We ran r²SCAN+U on cobalt pyroborate (Co2B2O5) (No. 2) (at a temperature of 300 K) and found that its frequency below which phonons contribute 50% of κL is 64 cm⁻¹ and its frequency below which phonons contribute 90% of κL is 174 cm⁻¹.
When cubic Sc2O3 (Ia-3) (at 600 K) is calculated with r2SCAN, the frequency below which phonons contribute 50% of κL is 82 cm⁻¹ and the frequency below which phonons contribute 90% of κL is 222 cm⁻¹.
We ran r2SCAN on CaZn(CO3)2 (No. 148) (at a temperature of 300 K) and found that its frequency below which phonons contribute 50% of κL is 77 cm⁻¹ and its frequency below which phonons contribute 90% of κL is 195 cm⁻¹.
We ran r²SCAN+rVV10 on Cu2MoSe4 (No. 121) (at a temperature of 300 K) and found that its frequency below which phonons contribute 50% of κL is 43 cm⁻¹ and its frequency below which phonons contribute 90% of κL is 90 cm⁻¹.
We ran r²SCAN+rVV10 on sulvanite-type Cu3VTe4 (P-43m) (at 300 K) and found that its frequency below which phonons contribute 50% of κL is 34 cm⁻¹ and its frequency below which phonons contribute 90% of κL is 67 cm⁻¹.
When AgAuS4 (P2/c) (at 600 K) is calculated with r2SCAN, the frequency below which phonons contribute 50% of κL is 29 cm⁻¹ and the frequency below which phonons contribute 90% of κL is 92 cm⁻¹.
When D019 WCo3 (P63/mmc) (at 600 K) is calculated with r2SCAN, the frequency below which phonons contribute 50% of κL is 111 cm⁻¹ and the frequency below which phonons contribute 90% of κL is 234 cm⁻¹.
When DySCl (P21/c) (at 600 K) is calculated with r2SCAN, the frequency below which phonons contribute 50% of κL is 48 cm⁻¹ and the frequency below which phonons contribute 90% of κL is 221 cm⁻¹.
We ran r2SCAN on SrCu(SeO3)2 (No. 15) (at a temperature of 600 K) and found that its frequency below which phonons contribute 50% of κL is 51 cm⁻¹ and its frequency below which phonons contribute 90% of κL is 204 cm⁻¹.
We ran r²SCAN+U on γ-cobalt orthosilicate (at a temperature of 300 K) and found that its frequency below which phonons contribute 50% of κL is 95 cm⁻¹ and its frequency below which phonons contribute 90% of κL is 212 cm⁻¹.
When Zn2MnPd2O8 (C2/m) (at 600 K) is calculated with r2SCAN, the frequency below which phonons contribute 50% of κL is 62 cm⁻¹ and the frequency below which phonons contribute 90% of κL is 187 cm⁻¹.
When AgGaSnSe4 (No. 82) (at a temperature of 600 K) is calculated with r²SCAN+rVV10, the frequency below which phonons contribute 50% of κL is 23 cm⁻¹ and the frequency below which phonons contribute 90% of κL is 55 cm⁻¹.
When Li2Mg2Si4O11 (No. 2) (at a temperature of 300 K) is calculated with r2SCAN, the frequency below which phonons contribute 50% of κL is 55 cm⁻¹ and the frequency below which phonons contribute 90% of κL is 318 cm⁻¹.
When Mg2GaTaN4 (No. 31) (at a temperature of 300 K) is calculated with r2SCAN, the frequency below which phonons contribute 50% of κL is 69 cm⁻¹ and the frequency below which phonons contribute 90% of κL is 141 cm⁻¹.
We ran r2SCAN on CrB-type scandium monosilicide (at a temperature of 300 K) and found that its frequency below which phonons contribute 50% of κL is 136 cm⁻¹ and its frequency below which phonons contribute 90% of κL is 219 cm⁻¹.
We ran r2SCAN on ordered ZnSn0.5Si0.5N2 (No. 82) (at a temperature of 300 K) and found that its frequency below which phonons contribute 50% of κL is 74 cm⁻¹ and its frequency below which phonons contribute 90% of κL is 118 cm⁻¹.
We ran r²SCAN+rVV10 on PtSeS (No. 12) (at a temperature of 600 K) and found that its frequency below which phonons contribute 50% of κL is 63 cm⁻¹ and its frequency below which phonons contribute 90% of κL is 121 cm⁻¹.
We ran r2SCAN on InAlWO6 (No. 163) (at a temperature of 300 K) and found that its frequency below which phonons contribute 50% of κL is 71 cm⁻¹ and its frequency below which phonons contribute 90% of κL is 178 cm⁻¹.
We ran r²SCAN+U on Cr(BF4)2 (No. 15) (at a temperature of 300 K) and found that its frequency below which phonons contribute 50% of κL is 43 cm⁻¹.
We ran r²SCAN+U on srebrodolskite (dicalcium ferrite) (at a temperature of 600 K) and found that its frequency below which phonons contribute 50% of κL is 60 cm⁻¹ and its frequency below which phonons contribute 90% of κL is 324 cm⁻¹.
When Ce2O3 (P-3m1) (at 300 K) is calculated with r²SCAN+U, the frequency below which phonons contribute 50% of κL is 69 cm⁻¹ and the frequency below which phonons contribute 90% of κL is 281 cm⁻¹.
When trigonal chromium(III) sulfide (at a temperature of 600 K) is calculated with r2SCAN, the frequency below which phonons contribute 50% of κL is 77 cm⁻¹ and the frequency below which phonons contribute 90% of κL is 145 cm⁻¹.
We ran r2SCAN on β-Na2CuP2O7 (at a temperature of 300 K) and found that its frequency below which phonons contribute 50% of κL is 47 cm⁻¹ and its frequency below which phonons contribute 90% of κL is 219 cm⁻¹.
We ran r2SCAN on BaMgB2O5 (No. 14) (at a temperature of 600 K) and found that its frequency below which phonons contribute 50% of κL is 49 cm⁻¹ and its frequency below which phonons contribute 90% of κL is 274 cm⁻¹.